First-principles data

Compound; Symmetry; System; Theory; Remark; Result
RbGaCl4; Pnma, No. 62; n-type conduction; r2SCAN + SOC; -; "peak thermoelectric power factor per relaxation time at 300 K 4.1 ×10¹⁰ W/(m K² s); peak thermoelectric power factor per relaxation time at 600 K 12 ×10¹⁰ W/(m K² s); peak thermoelectric power factor per relaxation time at 900 K 20 ×10¹⁰ W/(m K² s)"
Na2HgIn2Br6; C2/m, No. 12; -; r2SCAN+rVV10; -; "calculated min. direct gap 2.27 eV; calculated band gap with SOC 2.27 eV"
Be4S3O; Amm2; -; HSE06 hybrid DFT; -; frequency of the highest optical mode at Γ in the computed cell 720.0 cm-1
Ba4Bi2O; I4mm, No. 107; point defect Bi_O, growth conditions most conducive to defect formation; r2SCAN+rVV10 with HSE06 band edges; further charges may be stable; "formation energy (charge 0, Fermi level at VBM) 2.79 eV; formation energy (charge -1, Fermi level at VBM) 4.33 eV"
RuSb2O6; P42/mnm; -; r2SCAN meta-GGA; -; ruthenium site moment 0.14 Bohr magnetons
rhombohedral NaLuS2 (10-14) on top of cubic RuSi (110); -; -; r2SCAN+rVV10; -; "separation work 1.01 J/m^2; shortest interatomic distance across the interface 2.19 angstrom; interface dipole -1.47 eV"
ScW2Mo8; C2/m, No. 12; -; r2SCAN meta-GGA; -; "interband contribution to ε_2 at 3 eV 23; interband contribution to ε_2 at 5 eV 18"
Cs2Rb2BaSrTh2O8; C2/m, No. 12; -; HSE06 hybrid DFT; -; calculated band gap with SOC 3.74 eV
Fe2Ru5Si; Pbam, No. 55; -; r2SCAN meta-GGA; not the ground state; "crystal density 10.33 g/cm^3; mean nearest-neighbor separation 2.472 angstrom; unit-cell parameter a 5.154 angstrom; unit-cell edge length b 9.967 angstrom; c 4.037 angstrom; Ru-site bond distance averaged over the first neighbor shell 2.682 angstrom"
BaGeSe2; C2/c, No. 15; -; r2SCAN+rVV10; -; "b-axis hole effective mass 1.2 m₀; m* of holes at 12° from the normal to (100) 1.6 m₀; hole effective mass at 12 degrees from the crystallographic c direction 3.0 m₀"
HgGe22P6H6; R-3, No. 148; -; r2SCAN meta-GGA; -; V/N 24.1 Å3/atom
Be2ZnH6; Ibam, No. 72; (1 1 0) facet; r2SCAN meta-GGA; -; E_vac − E_VBM 7.13 eV
Mg2Au3Al5; Cmc2_1, No. 36; -; r2SCAN meta-GGA; -; "plasma energy 4.32 eV; root-mean-square Fermi velocity 7.10 ×10⁵ m/s; ρ_0λ product 20.2 ×10⁻¹⁶ Ω m²; lowest plasma frequency ω_p 2.74 eV; maximum Drude plasma frequency 5.70 eV; electrical resistivity times electron mean free path (ρ·λ) for transport along the best axis 12.5 ×10⁻¹⁶ Ω m²"
Fr2MoBr6; Fm-3m; -; r2SCAN+U+rVV10; -; "convex hull distance ΔE_hull 1 meV per atom; crystal density 5.40 g/cm^3; heat of formation with spin-orbit effects included -1.355 eV per atom"
Cr3RhAs4; P2/m; -; r2SCAN meta-GGA; metallic, and in good metals electrons carry most of the heat; "Pugh's ductility index (B/G) 1.93; longitudinal acoustic velocity 5.27 km s⁻¹; speed of sound (transverse waves) 2.92 km s⁻¹; average sound speed v_avg 3.25 km s⁻¹; T_D 379 K; minimal lattice thermal conductivity (k_min) 0.95 W m-1 K-1"
FeCu3; P4/mmm, No. 123; -; r2SCAN meta-GGA; -; "mean Bader effective charge Q_B of Fe 0.28 e; mean Bader effective charge Q_B of Cu -0.09 e"
ScAsS3; Pnma; electrons; r2SCAN + SOC; The undoped crystal's own electrons and holes change the coefficient by 10 μV/K or more up to 10¹⁸ per cm³ at 900 K, and the second set's often at heavier doping and lower temperature too. Those values hang on the gap, and on giving electrons and holes the same relaxation time. r2SCAN usually makes a gap too narrow. HSE06 gives these bands a gap of 1.58 eV; "thermopower at 600 K for a doping level of 1e+18 cm⁻³ -648 μV K⁻¹; thermopower at 600 K for a doping level of 1e+19 cm⁻³ -449 μV K⁻¹; thermopower at 600 K for a doping level of 1e+20 cm⁻³ -249 μV K⁻¹; thermopower at 600 K for a doping level of 1e+21 cm⁻³ -37 μV K⁻¹"
CaSi7N10; Pc, No. 7; -; r2SCAN meta-GGA; has imaginary modes; "phonon ω_min (imaginary modes negative) -28 cm-1; largest phonon frequency in the Brillouin zone 1208 cm-1; frequency of the highest longitudinal optical (LO) mode at the Γ point 1208 cm-1"
TiVO4; Pmn2_1, No. 31; -; r2SCAN+U; -; magnetic polarization J 0.17 T
Na3AgCl6; P2_1/c, No. 14; -; r2SCAN+rVV10; -; "convex hull distance ΔE_hull 62 meV per atom; cohesive energy 2.86 eV per atom; crystal density 2.77 g/cm^3"
La2Si2O7; P1, No. 1; point defect V_O, 1a (0.64, 0.04, 0.01); r2SCAN with HSE06 band edges; further charges may be stable; "0–0 transition energy for hole capture starting from charge state 0 3.24 eV; Franck–Condon relaxation energy on hole trapping by the 0 charge state 1.37 eV; average phonon energy ⟨ħω⟩ for hole trapping at a defect of charge 0 69 meV; lower bound on the electron–phonon coupling strength (Huang–Rhys S) for hole capture at defect charge 0 20.0; classical hole capture barrier (q = 0) 0.64 eV; photoluminescence peak energy for radiative recombination of a valence-band hole with the defect in charge state 0 1.87 eV"
YCu2InO4; P-3m1, No. 164; -; r2SCAN meta-GGA; -; "α_e 1.12; conduction-band polaron binding energy 65 meV; e⁻ polaron eff. mass 0.64 m₀; Fröhlich electron-phonon coupling parameter for holes 3.08; hole polaron stabilization energy 184 meV"
ordered Ta0.5Nb0.5C; P4/mmm, No. 123; -; r2SCAN meta-GGA; -; "modulus of elasticity in shear 224 GPa; modulus of elasticity 547 GPa; Poisson's ratio σ 0.22; crystal density 11.1 g/cm^3; incompressibility K 326 GPa; elastic anisotropy (universal index) 0.23"
AuSeO3; P-1, No. 2; n-type conduction; HSE06 + SOC; -; "peak thermoelectric power factor per relaxation time at 300 K 12 ×10¹⁰ W/(m K² s); peak thermoelectric power factor per relaxation time at 600 K 18 ×10¹⁰ W/(m K² s); peak thermoelectric power factor per relaxation time at 900 K 16 ×10¹⁰ W/(m K² s)"